r2SCAN+rVV10 run on GeO2 (10-10) [P3_121]/MoS2 monolayer (remark: this method missed its lab check) finished: out-of-plane optical permittivity ε∞,⊥ of the film = 2.99